[r2SCAN] Al5O3F9 (No. 167): volume of the unit cell (hexagonal axes) = 998.6 Å³, number of formula units Z = 6
[vdW-DF2] CaFe2O4-type NaTi2O4: unit cell volume (Z = 4) = 311.6 Å³